r²SCAN+U gives Ni₃VO₅ (#12) a cell volume V of 1434 Å³ and a number of atoms in the cell of 144. PBEsol gives Sr2FeBiO6 (Fm-3m) (remark: not the ground state) a cell volume V of 534.1 Å³ and a number of formula units Z of 4. PET-OMat-S (machine-learned potential) predicts that NdMn2Si2 (I4/mmm) has a cell volume V of 164.6 Å³ and a number of formula units Z of 2. PET-OMat-S (machine-learned potential) gives KAu₃Sn₃ (#59) a cell volume V (14 atoms) of 354.0 Å³ and a volume per atom of 25.28 Å³. HSE06 predicts that K3LiPtO4 (C2/c) has a cell volume V (36 atoms) of 593.6 Å³ and a volume per atom of 16.49 Å³. LDA predicts that HgCdSSe (P63mc) has a cell volume V of 209.1 Å³, a number of formula units Z of 2 and a volume per atom of 26.14 Å³. HSE06 predicts that Cu4LiI5 (R-3m) has a cell volume V (hexagonal axes) of 733.5 Å³ and a number of formula units Z of 3. r²SCAN predicts that HfTi₂N₄ (#166) has a cell volume V (hexagonal axes) of 248.2 Å³ and a number of formula units Z of 3.